- Ta2NbO8 (space group P-1): HSE06 calculated band gap 3.82 eV
- Co2Pt2Ni3 (space group C2/m), [010] axis strained uniaxially by +1.6%: PBEsol calculated band gap 0.00 eV
- Ca2AgBiS4 (space group P2/m): HSE06 calculated band gap 2.08 eV
- Rb2AgZrOF5 (space group I4mm), lattice fixed to that of Rb2NaZrOF5: r2SCAN calculated band gap 3.24 eV
- Ag2InSe2S(0 1 0) surface (space group Cc), 6.2 Å thick: HSE06 calculated band gap 0.00 eV
- Ag2HgGeSSe3 (space group Cm), -0.5% biaxial strain parallel to (001): HSE12s calculated band gap 0.90 eV
- Au2SiS3 (space group Cc): HSE06 calculated band gap 2.71 eV
- MnIn2Se2S2 (space group C2): HSE06 calculated band gap 2.30 eV
- CsSO3F (space group P2_1/c): r2SCAN calculated band gap 6.28 eV
- BaSr3AsBiO (space group I4mm): HSE06 calculated band gap 1.42 eV
- CdZn2MoN4 (space group Pmn2_1): HSE06 calculated band gap 3.11 eV
- MgBeSe2 (space group I-42d): r2SCAN+rVV10 calculated band gap 3.17 eV
- orthorhombic ZnSiN2 (space group Pna2_1): r2SCAN+rVV10 calculated band gap 3.89 eV
- Sr2GeO4 (space group P21/c): HSE06 calculated band gap 5.49 eV
- Sn3Ge2Si7 (space group P3m1), -2% biaxial strain in the (11-20) plane: PBEsol calculated band gap 0.00 eV
- Cu2ZnGeTe4 (space group I-4): HSE06 calculated band gap 0.70 eV
- Cd2UOsO8 (space group Cmmm): HSE06 calculated band gap 1.39 eV
- Ca2NBr (space group R-3m): PBEsol calculated band gap 2.33 eV
- CaNiSi2O6 (space group C2/c): HSE06 calculated band gap 5.98 eV
- CaTi4S8 (space group R-3m): HSE06 calculated band gap 0.00 eV
- SnTe2Se6 (space group C2/m): HSE06 calculated band gap 0.60 eV
- Sr4Ta2O9 (space group P-3c1): HSE06 calculated band gap 5.78 eV; vs observed: Sr4Ta2O9 (cubic): band gap 4.81 eV (powder)
- LaY2Rh3C6 (space group C2): PBEsol (remark: doubtful: it relaxed to a cell whose proportions differ from the given one's by over 8%) calculated band gap 0.00 eV
- CaSi(PO4)2 (space group C2/m): HSE06 calculated band gap 7.55 eV
- TiPdGe (space group P-62m), [11-20] axis strained uniaxially by -1%: HSE06 calculated band gap 0.00 eV
- Zn3Mn5O8 (space group R-3m): r2SCAN+U calculated band gap 1.02 eV
- Pt3In2Sn (space group P6/mmm): r2SCAN calculated band gap 0.00 eV
- Sr2HgIrO6 (space group R-3): HSE06 calculated band gap 1.66 eV
- ScAgZnAl (space group F-43m), +2% biaxial strain in the (001) plane: LDA calculated band gap 0.00 eV
- In5N3As2 (space group R3m): LDA calculated band gap 0.00 eV
- MgSO3 (space group Pnma): HSE06 calculated band gap 6.64 eV
- chalcopyrite MnSnAs2: HSE06+D3 calculated band gap 1.66 eV